Calculations on La₂AuAg₃ intermetallic (Pmm2) (at p = 4 GPa) with r2SCAN yield a distance from La to its farthest first-shell neighbor of 3.537 Å and a volume change of -5.997 %.